HSE run on Mg₂PbTe₄Zn (Pm) finished: cell volume = 274.0 Å³, number of atoms in the cell = 8, volume per atom = 34.25 Å³
r²SCAN+rVV10 run on Ag₂Te₃Y (C2/m) finished: cell volume V (Z = 4) = 707.3 Å³
HSE06+D3 run on TiP2O6F2 (P-3m1) finished: volume of the unit cell (11 atoms) = 141.8 Å³
r²SCAN run on YScO3 (Pnma) finished: unit cell volume (20 atoms) = 245.0 Å³, volume per atom = 12.25 Å³